{"formula": "ordered YSb₀.₂P₀.₈", "sg": "Immm", "xc": "DFT (PBEsol)", "formation energy per atom [eV per atom]": -1.55}
{"formula": "Cd4BeSe5", "sg": "I-4", "case": "F on Se's site, site 8g at 0.09 0.82 0.78", "xc": "r2SCAN+rVV10 with HSE06 band edges", "ZPL position for hole capture by a center of charge -1 [eV]": 1.11, "Franck-Condon shift dFC for capture of a hole by a center of charge -1 [eV]": 0.53, "average phonon energy ⟨ħω⟩ for hole trapping at a defect of charge -1 [meV]": 16, "lower-bound Huang-Rhys factor for capture of a hole by the defect with charge -1": 32.7, "classical energy barrier for hole capture by multiphonon emission at charge -1 [eV]": 0.16, "peak photon energy emitted if hole capture by the -1 charge state is radiative [eV]": 0.58}
{"formula": "Li5Fe3Sn2O10", "sg": "P-1", "xc": "r2SCAN+U", "average volume per atom [Å^3/atom]": 9.8}
{"formula": "Mg₆ZnMnO₈", "sg": "P4/mmm", "case": "at 300 K", "xc": "r2SCAN+U", "100 × F_cubic/F_harmonic at classical thermal displacements": 14, "four-phonon share of heat-carrying phonon scattering in per cent": 7}
{"formula": "NbS", "sg": "Pnma", "xc": "DFT (r2SCAN)", "remark": "metallic, and in good metals electrons carry most of the heat", "bulk/shear modulus ratio": 1.65, "longitudinal elastic wave velocity (vl) [km s⁻¹]": 6.04, "transverse sound velocity [km s⁻¹]": 3.50, "average sound velocity [km s⁻¹]": 3.88, "Debye temperature [K]": 458, "κ_min [W/mK]": 1.1}
{"formula": "Y₄ScMg₃", "sg": "P4/mmm", "xc": "DFT (r2SCAN)", "formation energy per atom [eV per atom]": -0.06}
{"formula": "CrAu₁₄In", "sg": "Amm2", "xc": "DFT (r2SCAN)", "chromium site moment [μB]": 3.86}
{"formula": "Ag2SiS3", "sg": "Cmc21", "xc": "DFT (PBEsol)", "electron effective mass m* [mₑ]": 0.20}
{"formula": "Fr₃MgH₅", "sg": "I4/mcm", "xc": "r2SCAN+rVV10", "mean atoms-in-molecules (AIM) basin volume for Fr [Å^3]": 43.0, "mean atoms-in-molecules (AIM) basin volume for Mg [Å^3]": 7.1, "mean atoms-in-molecules (AIM) basin volume for H [Å^3]": 17.7}
{"formula": "Ir8In", "sg": "I4/mmm", "xc": "DFT (r2SCAN)", "reflectance at a wavelength of 450 nm [%]": 64, "reflectance at a wavelength of 550 nm [%]": 69, "reflectance at a wavelength of 633 nm [%]": 70, "reflectance at a wavelength of 650 nm [%]": 70}
{"formula": "amorphous Si–N–H (56 at.% Si, 10 at.% N and 34 at.% H, density 2.216 g/cm³)", "xc": "r2SCAN with HSE06's shift", "remark": "a learned potential made the glass; this method failed a lab check: refractive index", "n (λ = 633 nm)": 3.279}
{"formula": "Mn₂TaAl", "sg": "P4/mmm", "xc": "DFT (r2SCAN)", "bulk elastic modulus [GPa]": 136}